Calculated properties

Crystal & Space group & Functional & Result \\
\hline
C14H15ClN2O2S & P-1 & r²SCAN+rVV10 & unit cell volume (Z = 2) 708.4 Å³ \\
monoclinic ZrSnSe4 & P2/m & HSE06+D3(BJ) & cell volume V 149.0 Å³; number of atoms in the cell 6 \\
RbReO4 & I41/a & r²SCAN+rVV10 & unit cell volume (24 atoms) 433.2 Å³ \\
cubic ZrO2 & Fm-3m & optB88-vdW & volume of the unit cell (12 atoms) 133.3 Å³ \\
orthorhombic TaTi2Al6 & C222 & PBEsol & volume of the unit cell (Z = 2) 297.3 Å³ \\
trigonal BaCd2CTe & P3m1 & PET-MAD-S 1.6 (machine-learned potential) & conventional cell volume 129.8 Å³; number of formula units Z 1; volume per atom 25.96 Å³ \\
NaHf4Cu2Si4As2Se2Cl & I4/mmm & r²SCAN+rVV10 & cell volume V (Z = 2) 572.2 Å³ \\
rhombohedral BiSbSe2Te & R3m & r²SCAN+D3(BJ) & unit cell volume (hexagonal axes, 15 atoms) 446.7 Å³ \\